Formula & Symmetry & Theory & Result \\
\hline
Zn$_{4}$KSb$_{3}$O$_{12}$ & R3, #146 & r2SCAN & root-mean-square displacement of potassium along the c axis at 298 K 0.163 angstrom; K RMS displacement ⊥ c at 298 K 0.108 angstrom; root-mean-square displacement of zinc along the c axis at 298 K 0.084 angstrom; Zn RMS displacement ⊥ c at 298 K 0.078 angstrom; root-mean-square displacement of antimony along the c axis at 298 K 0.059 angstrom; Sb RMS displacement ⊥ c at 298 K 0.063 angstrom \\
Al$_{7}$InN$_{8}$ & Cm, #8 & r2SCAN & square root of the a-axis mean-square displacement of N at 298 K 0.061 angstrom; RMS atomic displacement (N, b axis, 298 K) 0.060 angstrom; root-mean-square displacement of nitrogen along the c axis at 298 K 0.060 angstrom \\
V$_{2}$CuBaNa$_{2}$O$_{8}$ & C2/c, #15 & r2SCAN & square root of the a-axis mean-square displacement of Na at 298 K 0.142 angstrom; RMS atomic displacement (Na, b axis, 298 K) 0.127 angstrom; root-mean-square displacement of sodium along the c axis at 298 K 0.105 angstrom; square root of the a-axis mean-square displacement of Ba at 298 K 0.099 angstrom; RMS atomic displacement (Ba, b axis, 298 K) 0.105 angstrom; root-mean-square displacement of barium along the c axis at 298 K 0.083 angstrom \\
GaSbO4 & I41md & r2SCAN & root-mean-square displacement of gallium along the c axis at 298 K 0.051 angstrom; Ga RMS displacement ⊥ c at 298 K 0.064 angstrom; root-mean-square displacement of antimony along the c axis at 298 K 0.045 angstrom; Sb RMS displacement ⊥ c at 298 K 0.052 angstrom; root-mean-square displacement of oxygen along the c axis at 298 K 0.060 angstrom; O RMS displacement ⊥ c at 298 K 0.074 angstrom \\
TiMn$_{2}$S$_{4}$ & C2/m, #12 & r2SCAN & square root of the a-axis mean-square displacement of Mn at 298 K 0.104 angstrom; RMS atomic displacement (Mn, b axis, 298 K) 0.112 angstrom; root-mean-square displacement of manganese along the c axis at 298 K 0.098 angstrom; square root of the a-axis mean-square displacement of Ti at 298 K 0.094 angstrom; RMS atomic displacement (Ti, b axis, 298 K) 0.097 angstrom; root-mean-square displacement of titanium along the c axis at 298 K 0.094 angstrom \\
MnCo$_{4}$S$_{8}$ & C2/m, #12 & r2SCAN & square root of the a-axis mean-square displacement of Co at 298 K 0.095 angstrom; RMS atomic displacement (Co, b axis, 298 K) 0.071 angstrom; root-mean-square displacement of cobalt along the c axis at 298 K 0.080 angstrom; square root of the a-axis mean-square displacement of Mn at 298 K 0.082 angstrom; RMS atomic displacement (Mn, b axis, 298 K) 0.084 angstrom; root-mean-square displacement of manganese along the c axis at 298 K 0.081 angstrom \\
Sc9Al3N2 & P-3m1 & r2SCAN & root-mean-square displacement of scandium along the c axis at 298 K 0.080 angstrom; Sc RMS displacement ⊥ c at 298 K 0.081 angstrom; root-mean-square displacement of aluminum along the c axis at 298 K 0.082 angstrom; Al RMS displacement ⊥ c at 298 K 0.082 angstrom; root-mean-square displacement of nitrogen along the c axis at 298 K 0.072 angstrom; N RMS displacement ⊥ c at 298 K 0.072 angstrom \\
gamma-iron oxyhydroxide & Cmc2$_{1}$, #36 & r2SCAN+U+rVV10 & square root of the a-axis mean-square displacement of H at 298 K 0.147 angstrom; RMS atomic displacement (H, b axis, 298 K) 0.133 angstrom; root-mean-square displacement of hydrogen along the c axis at 298 K 0.134 angstrom \\
Hg$_{2}$GeSiAs$_{4}$ & I$\bar{4}$, #82 & r2SCAN+rVV10 & root-mean-square displacement of mercury along the c axis at 298 K 0.167 angstrom; Hg RMS displacement ⊥ c at 298 K 0.163 angstrom; root-mean-square displacement of germanium along the c axis at 298 K 0.098 angstrom; Ge RMS displacement ⊥ c at 298 K 0.100 angstrom; root-mean-square displacement of silicon along the c axis at 298 K 0.097 angstrom; Si RMS displacement ⊥ c at 298 K 0.097 angstrom \\
V$_{8}$MgO$_{20}$ & Pm, #6 & r2SCAN+U+rVV10 & square root of the a-axis mean-square displacement of Mg at 298 K 0.107 angstrom; RMS atomic displacement (Mg, b axis, 298 K) 0.104 angstrom; root-mean-square displacement of magnesium along the c axis at 298 K 0.094 angstrom; square root of the a-axis mean-square displacement of V at 298 K 0.082 angstrom; RMS atomic displacement (V, b axis, 298 K) 0.069 angstrom; root-mean-square displacement of vanadium along the c axis at 298 K 0.102 angstrom \\
SnIn$_{4}$MgS$_{8}$ & R3m, #160 & r2SCAN & root-mean-square displacement of magnesium along the c axis at 298 K 0.118 angstrom; Mg RMS displacement ⊥ c at 298 K 0.108 angstrom; root-mean-square displacement of indium along the c axis at 298 K 0.129 angstrom; In RMS displacement ⊥ c at 298 K 0.107 angstrom; root-mean-square displacement of tin along the c axis at 298 K 0.105 angstrom; Sn RMS displacement ⊥ c at 298 K 0.133 angstrom \\
Ca2CoSbO6 & P21/c & r2SCAN+U & square root of the a-axis mean-square displacement of Sb at 298 K 0.054 angstrom; RMS atomic displacement (Sb, b axis, 298 K) 0.054 angstrom; root-mean-square displacement of antimony along the c axis at 298 K 0.054 angstrom; square root of the a-axis mean-square displacement of O at 298 K 0.079 angstrom; RMS atomic displacement (O, b axis, 298 K) 0.080 angstrom; root-mean-square displacement of oxygen along the c axis at 298 K 0.081 angstrom \\
ZnCdGe$_{2}$P$_{4}$ & I$\bar{4}$, #82 & r2SCAN & root-mean-square displacement of cadmium along the c axis at 298 K 0.107 angstrom; Cd RMS displacement ⊥ c at 298 K 0.102 angstrom; root-mean-square displacement of zinc along the c axis at 298 K 0.102 angstrom; Zn RMS displacement ⊥ c at 298 K 0.100 angstrom; root-mean-square displacement of germanium along the c axis at 298 K 0.080 angstrom; Ge RMS displacement ⊥ c at 298 K 0.083 angstrom \\
LiCoF4 & P21/c & r2SCAN+U & square root of the a-axis mean-square displacement of Li at 298 K 0.128 angstrom; RMS atomic displacement (Li, b axis, 298 K) 0.141 angstrom; root-mean-square displacement of lithium along the c axis at 298 K 0.139 angstrom; square root of the a-axis mean-square displacement of Co at 298 K 0.082 angstrom; RMS atomic displacement (Co, b axis, 298 K) 0.078 angstrom; root-mean-square displacement of cobalt along the c axis at 298 K 0.073 angstrom \\
Y2Cl3 & C2/m & r2SCAN+rVV10 & square root of the a-axis mean-square displacement of Y at 298 K 0.101 angstrom; RMS atomic displacement (Y, b axis, 298 K) 0.087 angstrom; root-mean-square displacement of yttrium along the c axis at 298 K 0.098 angstrom; square root of the a-axis mean-square displacement of Cl at 298 K 0.106 angstrom; RMS atomic displacement (Cl, b axis, 298 K) 0.113 angstrom; root-mean-square displacement of chlorine along the c axis at 298 K 0.105 angstrom \\
Ga$_{2}$BaO$_{3}$S & Imm2, #44 & r2SCAN & square root of the a-axis mean-square displacement of O at 298 K 0.115 angstrom; RMS atomic displacement (O, b axis, 298 K) 0.125 angstrom; root-mean-square displacement of oxygen along the c axis at 298 K 0.096 angstrom; square root of the a-axis mean-square displacement of S at 298 K 0.104 angstrom; RMS atomic displacement (S, b axis, 298 K) 0.093 angstrom; root-mean-square displacement of sulfur along the c axis at 298 K 0.092 angstrom \\
ZnPtO3 & R-3 & r2SCAN & root-mean-square displacement of zinc along the c axis at 298 K 0.094 angstrom; Zn RMS displacement ⊥ c at 298 K 0.078 angstrom; root-mean-square displacement of platinum along the c axis at 298 K 0.067 angstrom; Pt RMS displacement ⊥ c at 298 K 0.056 angstrom; root-mean-square displacement of oxygen along the c axis at 298 K 0.085 angstrom; O RMS displacement ⊥ c at 298 K 0.075 angstrom \\
tetragonal BaO2 & I4/mmm & r2SCAN & root-mean-square displacement of barium along the c axis at 298 K 0.092 angstrom; Ba RMS displacement ⊥ c at 298 K 0.085 angstrom; root-mean-square displacement of oxygen along the c axis at 298 K 0.086 angstrom; O RMS displacement ⊥ c at 298 K 0.122 angstrom \\
cryolite-type Na3ScCl6 & - & r2SCAN & square root of the a-axis mean-square displacement of Na at 298 K 0.181 angstrom; RMS atomic displacement (Na, b axis, 298 K) 0.157 angstrom; root-mean-square displacement of sodium along the c axis at 298 K 0.213 angstrom; square root of the a-axis mean-square displacement of Sc at 298 K 0.123 angstrom; RMS atomic displacement (Sc, b axis, 298 K) 0.114 angstrom; root-mean-square displacement of scandium along the c axis at 298 K 0.124 angstrom \\
La$_{2}$CaTe$_{4}$ & P2/m, #10 & r2SCAN+rVV10 & square root of the a-axis mean-square displacement of Te at 298 K 0.110 angstrom; RMS atomic displacement (Te, b axis, 298 K) 0.109 angstrom; root-mean-square displacement of tellurium along the c axis at 298 K 0.110 angstrom \\
Mg$_{2}$CaSe$_{3}$ & Immm, #71 & r2SCAN & square root of the a-axis mean-square displacement of Se at 298 K 0.092 angstrom; RMS atomic displacement (Se, b axis, 298 K) 0.096 angstrom; root-mean-square displacement of selenium along the c axis at 298 K 0.090 angstrom \\
GdNa$_{3}$Br$_{6}$ & P2$_{1}$/c, #14 & r2SCAN+rVV10 & square root of the a-axis mean-square displacement of Br at 298 K 0.174 angstrom; RMS atomic displacement (Br, b axis, 298 K) 0.164 angstrom; root-mean-square displacement of bromine along the c axis at 298 K 0.181 angstrom \\
C$_{8}$H$_{10}$Mn$_{3}$N$_{8}$O$_{10}$ & P2$_{1}$/c, #14 & r2SCAN+rVV10 & square root of the a-axis mean-square displacement of O at 298 K 0.141 angstrom; RMS atomic displacement (O, b axis, 298 K) 0.109 angstrom; root-mean-square displacement of oxygen along the c axis at 298 K 0.158 angstrom; square root of the a-axis mean-square displacement of N at 298 K 0.119 angstrom; RMS atomic displacement (N, b axis, 298 K) 0.118 angstrom; root-mean-square displacement of nitrogen along the c axis at 298 K 0.139 angstrom \\
delafossite ScAgO$_{2}$ & - & r2SCAN & root-mean-square displacement of silver along the c axis at 298 K 0.071 angstrom; Ag RMS displacement ⊥ c at 298 K 0.126 angstrom; root-mean-square displacement of scandium along the c axis at 298 K 0.090 angstrom; Sc RMS displacement ⊥ c at 298 K 0.066 angstrom; root-mean-square displacement of oxygen along the c axis at 298 K 0.076 angstrom; O RMS displacement ⊥ c at 298 K 0.080 angstrom \\
BeNa$_{2}$Se$_{2}$ & Ibam, #72 & r2SCAN & square root of the a-axis mean-square displacement of Na at 298 K 0.153 angstrom; RMS atomic displacement (Na, b axis, 298 K) 0.142 angstrom; root-mean-square displacement of sodium along the c axis at 298 K 0.148 angstrom; square root of the a-axis mean-square displacement of Be at 298 K 0.117 angstrom; RMS atomic displacement (Be, b axis, 298 K) 0.120 angstrom; root-mean-square displacement of beryllium along the c axis at 298 K 0.111 angstrom \\
Sr3LaRhO6 & R-3c & r2SCAN & root-mean-square displacement of oxygen along the c axis at 298 K 0.079 angstrom; O RMS displacement ⊥ c at 298 K 0.089 angstrom \\
Fe$_{2}$MgO$_{5}$ & Cmcm, #63 & r2SCAN+U & square root of the a-axis mean-square displacement of Mg at 298 K 0.082 angstrom; RMS atomic displacement (Mg, b axis, 298 K) 0.076 angstrom; root-mean-square displacement of magnesium along the c axis at 298 K 0.067 angstrom; square root of the a-axis mean-square displacement of Fe at 298 K 0.069 angstrom; RMS atomic displacement (Fe, b axis, 298 K) 0.060 angstrom; root-mean-square displacement of iron along the c axis at 298 K 0.064 angstrom \\
Sr2SnS3F2 & Pnma & r2SCAN & square root of the a-axis mean-square displacement of S at 298 K 0.104 angstrom; RMS atomic displacement (S, b axis, 298 K) 0.109 angstrom; root-mean-square displacement of sulfur along the c axis at 298 K 0.107 angstrom; square root of the a-axis mean-square displacement of F at 298 K 0.105 angstrom; RMS atomic displacement (F, b axis, 298 K) 0.104 angstrom; root-mean-square displacement of fluorine along the c axis at 298 K 0.104 angstrom \\
CaFe2O4-type La$_{2}$BaO$_{4}$ & - & r2SCAN & square root of the a-axis mean-square displacement of O at 298 K 0.113 angstrom; RMS atomic displacement (O, b axis, 298 K) 0.095 angstrom; root-mean-square displacement of oxygen along the c axis at 298 K 0.103 angstrom \\
Nd$_{2}$CoS$_{2}$O$_{14}$Te$_{2}$ & P$\bar{1}$, #2 & r2SCAN+U & square root of the a-axis mean-square displacement of O at 298 K 0.126 angstrom; RMS atomic displacement (O, b axis, 298 K) 0.123 angstrom; root-mean-square displacement of oxygen along the c axis at 298 K 0.115 angstrom \\
Sr2CuSi2O7 & P-421m & r2SCAN & root-mean-square displacement of oxygen along the c axis at 298 K 0.097 angstrom; O RMS displacement ⊥ c at 298 K 0.137 angstrom \\
PdZnSrF$_{6}$ & P312, #149 & r2SCAN & root-mean-square displacement of fluorine along the c axis at 298 K 0.149 angstrom; F RMS displacement ⊥ c at 298 K 0.131 angstrom \\